Simulation summary

| crystal | symmetry | case | method | remark | result |
|---|---|---|---|---|---|
| amorphous As10Se76S14 | - | - | r2SCAN | a learned potential made the glass | static dielectric constant 8.600 |
| B-Nb₂O₅ | C2/c | Nb-site Mo | HSE06 | - | zero phonon line (hole capture at charge 0) 3.00 eV; relaxation energy (hole capture at charge 0) 0.97 eV; mean phonon energy (hole capture at charge 0) 84 meV; lower bound on the Huang Rhys factor (hole capture at charge 0) 11.5; classical barrier to nonradiative capture (hole capture at charge 0) 1.05 eV; emission peak if radiative (hole capture at charge 0) 2.02 eV |